Calculated properties

Q: What does HSE06+SOC give for holes in SrZnF4 in I41/a (remark: The holes are so heavy that they may hop rather than move in bands, which the calculation assumes)?
A: The highest power factor over relaxation time (300 K) is 7.8 ×10¹⁰ W/(m K² s), the highest power factor over relaxation time (600 K) is 12 ×10¹⁰ W/(m K² s) and the highest power factor over relaxation time (900 K) is 13 ×10¹⁰ W/(m K² s).

Q: What does r2SCAN give for Rb₂HfO₄H₂ in C2/m?
A: The mean Bader basin volume (Rb) is 23.8 Å³, the mean Bader basin volume (Hf) is 10.1 Å³, the mean Bader basin volume (O) is 16.8 Å³ and the mean Bader basin volume (H) is 2.5 Å³.

Task: estimate the r2SCAN+rVV10 result for PbSe₂ (101) in I4/mcm (a half-occupied layer of Pb termination above Se).
Answer: tensile surface stress averaged over directions 0.2 N/m

Q: What does r2SCAN give for NiZr₂N in Cmcm?
A: The magnetic moment is 0.0 μB per atom.

Q: What does r2SCAN give for Hf4PbGeAs6 in I-42m?
A: The lowest optical phonon at the zone centre (negative if imaginary) is 57.11 cm⁻¹.

Task: estimate the r2SCAN result for Zr₃CrS₆ in R3̄.
Answer: log moment slope with log volume 0.63 and hydrostatic bulk modulus 55.3 GPa

Task: estimate the HSE06+D3(BJ) result for RuI₃ in P6₃/mcm (under +4.5% shear between [0001] and [11̄00]) (remark: doubtful: the cells may be in different spin or electronic states, so their differences needn't come from the stated change).
Answer: density of states within about 0.2 eV of the Fermi level 0.154 states/eV per atom

Q: What does r2SCAN give for PtFe₂Mn in I4/mmm?
A: The mean Bader basin volume (Mn) is 10.6 Å³, the mean Bader basin volume (Fe) is 11.5 Å³ and the mean Bader basin volume (Pt) is 19.6 Å³.

Q: What does r2SCAN give for GeNb₃P₆O₂₄ in R3?
A: The magnetisation is 0.025 T.

Task: estimate the r2SCAN+rVV10 result for C₁₆H₁₆O₄S in P1̄.
Answer: electron density of states mass 13 m_e, effective density of conduction states at 300 K 1.2e+21 per cm³, distance to the next conduction band 0.03 eV, hole mass 5.8 m_e, hole density of states mass 5.3 m_e and effective density of valence states at 300 K 3.1e+20 per cm³

Task: estimate the r2SCAN result for PbFCl-type YSF.
Answer: strongest Raman line 273 cm-1, strongest Raman line percent of area 39, strongest Raman line efficiency 150 ×10⁻⁹ per cm per sr, total Raman efficiency 390 ×10⁻⁹ per cm per sr and mean electronic permittivity 5.34

Q: What does r2SCAN give for TiTaWRu in P4mm?
A: The interband ε2 (3 eV) is 19 and the interband ε2 (5 eV) is 17.

Q: What does r2SCAN+rVV10 give for Y₄CTe₂ in C2/m?
A: The band centre from the Fermi level (filled shells, Te 5p) is -4.02 eV.

Task: estimate the r2SCAN+SOC result for holes in YSrSi₄N₇ in P6₃mc.
Answer: Seebeck coefficient at 900 K (doping 1e+18 per cm³) 780 μV/K, Seebeck coefficient at 900 K (doping 1e+19 per cm³) 581 μV/K, Seebeck coefficient at 900 K (doping 1e+20 per cm³) 383 μV/K and Seebeck coefficient at 900 K (doping 1e+21 per cm³) 184 μV/K

Task: estimate the r2SCAN result for Na₂TiSi₄O₁₁·2H₂O in P42₁2.
Answer: isochoric specific heat at 298 K 0.876 J/(g K)

Task: estimate the LDA result for FeCoNi2 in P4/mmm (-1% biaxial strain in the (001) plane).
Answer: volume 10 Å³ per atom

Q: What does r2SCAN give for Ni₂MgSi in P6₃/mmc?
A: The interband ε2 (0.5 eV) is 40, the interband ε2 (0.75 eV) is 24, the interband ε2 (1 eV) is 12, the interband ε2 (1.25 eV) is 9.8, the interband ε2 (1.5 eV) is 13 and the interband ε2 (2 eV) is 16.

Task: estimate the LDA result for SnCaBr₄ in C2/m.
Answer: theoretical band gap 2.4 eV

Q: What does r2SCAN+rVV10 give for Ta₂Ag₃Cs₃S₈ in C2?
A: The volume is 29 Å³ per atom.

Task: estimate the r2SCAN+rVV10 result for C₁₆H₁₁Cl₂CuN₃O₂ in P1̄.
Answer: electron density of states mass 15 m_e, effective density of conduction states at 300 K 1.5e+21 per cm³, distance to the next conduction band of its spin 0.02 eV, hole density of states mass 13 m_e, effective density of valence states at 300 K 1.2e+21 per cm³ and distance to the next valence band of its spin 0.02 eV

Task: estimate the r2SCAN+rVV10 result for Ru2I5Br in Amm2.
Answer: quadrupole coupling size (Br) 323 MHz and highest NQR line (Br) 162 MHz

Q: What does r2SCAN+U give for Cr₂O₃F in Imma?
A: The resistivity times mean free path along worst axis is 51.3 ×10⁻¹⁶ Ω m² and the spin polarisation of current is 100 %.

Task: estimate the r2SCAN result for Ag₆Sc₅Ca in Immm.
Answer: absorption of a small sphere in water (400 to 700 nm) 31 μm²/μm³ and absorption of a small sphere in water (700 to 1350 nm) 9.9 μm²/μm³

Task: estimate the r2SCAN+rVV10 result for Sc(NO₃)₂(OH)·3H₂O in P1̄.
Answer: energy above hull 0.0 meV/atom, cohesive energy 4.13 eV/atom and density 2.11 g/cm³
Measurements on Sc(NO3)2(OH)·3H2O (P-1) find a density of 1.889 g/cm³ (triclinic).